First-principles data

1. Ca₂ZrTiGe₂O₁₀ (P1̄): DFT (r2SCAN) elastic constant C24 18.5 GPa, elastic constant C25 11.1 GPa, elastic constant C26 -16.6 GPa, elastic constant C34 -16.6 GPa, elastic constant C35 5.7 GPa, elastic constant C36 -4.2 GPa
2. Zr₂Ta₃W (R3̄m): DFT (r2SCAN) CIE 1976 lightness 81, a* (CIELAB colour) -2, b* value -2, chroma (C*ab) 3
3. Mg₈IrAg₂ (Immm), 193Ir nuclear gamma resonance (NGR) spectrum: DFT (r2SCAN) isomer shift (IS) at the Ir site relative to Ir metal 0.08 mm/s
4. amorphous Hf64Si20Zr16 oxynitride with 12% N: DFT (r2SCAN) (remark: a learned potential made the glass) total dielectric constant (electronic + ionic) 16.818
5. C₁₆H₁₂Ag₂N₈ (P1̄), V(N)⁰ defect, 2i site at (0.29, 0.54, 0.6), N-rich conditions: r2SCAN+rVV10 E_f (unrelaxed) 5.62 eV, net magnetic moment change Δμ 1 μ_B
6. CoNi₅Cu₄ (P4/mmm): CHGNet 0.3.0 (machine-learned potential) volume 11 Å^3/atom
7. ScGaSn (Cmcm): DFT (r2SCAN) ε″ (interband, 3 eV) 16, ε″ (interband, 5 eV) 9.1
8. Ba2AuS (Pmmn): r2SCAN+rVV10 CIE 1976 lightness 37, a* (CIELAB colour) 8, b* value -13, chroma (C*ab) 15
9. YRu₃AlSn (P6₃/mmc), +1.2% equibiaxial strain in (0001): DFT (r2SCAN) strain along the (0001) plane normal -0.859 %
10. winstanleyite (TiTe₃O₈): HSE06, of the electrons alone, at long wavelengths Δn 0.000, index of refraction (n) 2.129; vs experimental value: refractive index = 2.34 (winstanleyite, at 589 nm)
11. SrCaMg₄BiSb₃ (P2₁/m): DFT (r2SCAN) G-modulus 18 GPa, Young's modulus of elasticity 47 GPa
12. Ca₂BN₂Cl (Pnma), T/K = 300: DFT (r2SCAN) frequency at which the normalised accumulated lattice thermal conductivity for 100 nm crystallites reaches 50% 91 cm⁻¹, frequency at which the normalised accumulated lattice thermal conductivity for 100 nm crystallites reaches 90% 217 cm⁻¹
13. YNiAl (Pbcm): DFT (r2SCAN) width of the energy range where the principal components of Re ε differ in sign 0.00 eV, average interband ε₂ between 800 and 2500 nm 40
14. BaSr₂Ca₉ (P4/mmm): DFT (r2SCAN) Ba 5d PDOS at EF (states/eV/Ba atom) 1.23, Sr 4d PDOS at EF (states/eV/Sr atom) 0.95, Ca 3d PDOS at EF (states/eV/Ca atom) 0.62
15. α-Al2O3 (R-3c), C on Al's site next to Y on Al's site: PBE0 binding energy Eb (C(Al)²⁺ + Y(Al)⁰ -> (C(Al)-Y(Al))²⁺, > 0 is attractive) 0.70 eV, binding energy Eb (C(Al)⁺ + Y(Al)⁰ -> (C(Al)-Y(Al))⁺, > 0 is attractive) 0.51 eV, binding energy Eb (C(Al)⁰ + Y(Al)⁰ -> (C(Al)-Y(Al))⁰, > 0 is attractive) 0.58 eV, binding energy Eb (C(Al)⁻ + Y(Al)⁰ -> (C(Al)-Y(Al))⁻, > 0 is attractive) 0.72 eV
16. Ca₆HfO₈ (Fm3̄m): hybrid DFT (HSE06) calculated electronic band gap 5.8 eV